caesium magnesium fluoride (Pm-3m) by GGA-PBEsol => unit cell volume 73.10 Å³, number of formula units Z 1
YScSi$_2$O$_7$ (C2) by GGA-PBEsol => unit-cell volume (22 atoms) 266.8 Å³
KSnP (P6$_3$mc) by PET-MAD-S 1.6 (machine-learned potential) => unit cell volume (Z = 2) 177.0 Å³, volume per atom 29.49 Å³
Fe$_3$Ni$_2$ (P4/mmm) by EAM (force field) (remark: doubtful: it relaxed to a cell whose proportions differ from the given one's by over 8%) => cell volume V 105.7 Å³, number of formula units Z 2, volume per atom 10.57 Å³
PtLiAgSb (F-43m) by SevenNet-0 (machine-learned potential) => unit-cell volume (16 atoms) 280.4 Å³
C4H12CdI2N4O4 (Fdd2) by MACE-MPA-0+D3(BJ) (machine-learned potential) => unit-cell volume 2863 Å³, number of atoms in the cell 216
α-quartz germanium oxide (P3$_1$21) by PET-MAD-S 1.6 (machine-learned potential) => unit cell volume 123.2 Å³, number of atoms in the cell 9
NaThCuS$_3$ (Cmcm) by GGA-PBEsol => volume of the unit cell (Z = 4) 526.1 Å³, volume per atom 21.92 Å³
MoPtGe (Pnma) by PET-OMat-S (machine-learned potential) => volume of the unit cell (12 atoms) 186.3 Å³
In$_4$NP$_3$ (Pmm2) by r²SCAN => conventional cell volume (Z = 1) 182.5 Å³, volume per atom 22.81 Å³
KAlPCl$_7$ (R3) by GGA-PBE => cell volume V (hexagonal axes, 30 atoms) 1154 Å³, volume per atom 38.48 Å³
In$_2$Ga$_2$P$_3$Sb (R3m) by PET-OMAD-S (machine-learned potential) => volume of the unit cell (hexagonal axes) 594.7 Å³, number of atoms in the cell 24
LiMg (P4/mmm) by PET-MAD-S 1.6 (machine-learned potential) (remark: doubtful) => unit cell volume 40.36 Å³, number of atoms in the cell 2
KAs$_4$O$_6$Br (P6/mmm) by MS2 => volume of the conventional unit cell 218.9 Å³, number of atoms in the cell 12
HfRuPtSi$_2$ (I-4m2) by GGA-PBEsol => volume of the unit cell 151.9 Å³, number of formula units Z 2, volume per atom 15.19 Å³
AgAlSiO$_4$ (R3c) by r²SCAN => conventional cell volume (hexagonal axes) 2286 Å³, number of formula units Z 18